crystal  space group  case  functional  remark  result  measured
AuAg2In  P3m1, #156  -  PET-OMat-S (machine-learned potential)  doubtful: it relaxed to a cell whose proportions differ from the given one's by over 8%  lowest zone-centre optic mode frequency (negative when imaginary) 47.73 cm^-1  -
BaSeF  C2/m, #12  -  r²SCAN+rVV10  -  cell volume per atom 24.1 Å^3/atom  -
LaCd3P3  Pnma, #62  -  r²SCAN  -  formation enthalpy -0.62 eV/atom  -
HfTi2N3  P-3m1, #164  -  GGA-PBEsol  -  elastic stiffness c33 492.4 GPa; elastic stiffness c44 213.6 GPa; orientationally averaged unscreened plasma frequency 6.795 eV; intraband plasma energy for polarisation parallel to the basal plane 6.744 eV; c-axis Drude plasma frequency 6.896 eV; (ρλ)_avg over directions 7.886 10⁻¹⁶ Ω m²  -
Li3Au2I5  C222  -  r²SCAN+rVV10  -  net magnetic moment μ 0.00 μ_B/atom  -
Ti2ReO6  P42/mnm, #136  -  r²SCAN  -  theoretical density 6.59 g/cc; E_coh per atom 6.43 eV/atom; density of states at the Fermi level 0.155 per eV per atom  -
Ca2ZnN2  I4/mmm, #139  at 8 GPa  GGA-PBEsol  -  lowest zone-centre optic mode frequency (negative when imaginary) 161.1 cm^-1; average κ_L at 300 K 19.13 W/m·K; lattice thermal conductivity perpendicular to the c axis at 300 K 17.41 W/m·K; lattice thermal conductivity in the c direction at 300 K 22.58 W/m·K; directionally averaged lattice thermal conductivity at 300 K without isotope scattering 20.73 W/m·K  -
Rb2PdC2  Pbcn, #60  -  the Bethe-Salpeter equation (on r²SCAN's bands)  -  E_b^BSE (lowest singlet exciton) 0.580 eV; energy of the first bright exciton relative to the lowest singlet exciton 0.000 meV; E(first non-dark singlet) − E(S_1) 0.000 meV; exciton singlet–triplet splitting 168.3 meV  -
claudetite II (As2O3)  -  -  r²SCAN+D4  -  theoretical density 4.05 g/cc; energy relative to competing phases 5 meV atom⁻¹  density 4020 kg/m³ (monoclinic (claudetite II))
InGa3Se2S2  P3m1, #156  -  r²SCAN with independent particles and rev-vdW-DF2's gap, where absorption reaches 1 per μm  -  E(α = 1 μm⁻¹) 1.33 eV  -
Sr(BF4)(HF2)  P2, #3  gap: G0W0  the Bethe-Salpeter equation (on r²SCAN's bands)  -  E_b^BSE (lowest singlet exciton) 1.842 eV; energy of the first bright exciton relative to the lowest singlet exciton 0.000 meV; E(first non-dark singlet) − E(S_1) 0.000 meV; total oscillator strength of the lowest bright exciton 0.25 per nm³; f_osc (first bright exciton, optimal polarization) 0.8 per nm³; exciton singlet–triplet splitting 112.5 meV  -
Ge2SiN4  Imma  started as Imma (form 1)  r²SCAN  -  calculated VBM–CBM gap 2.84 eV  -
gamma-MoC  -  -  GGA-PBE  -  mean density of states in a window of roughly ±0.2 eV centred on E_F 0.218 states/eV per atom; average Fermi velocity 5.476 10⁵ m/s  -
BaFe3TiO7  P312  -  r²SCAN+U  -  cell volume per atom 13.5 Å^3/atom  -
Tl2MgSi3Se8  C2/c, #15  -  r²SCAN+rVV10  -  theoretical density 5.01 g/cc; energy relative to competing phases 21 meV atom⁻¹; E_coh per atom 3.70 eV/atom  -
Ba2CdBi  Fm-3m  -  r²SCAN  -  net magnetic moment μ 0.00 μ_B/atom  -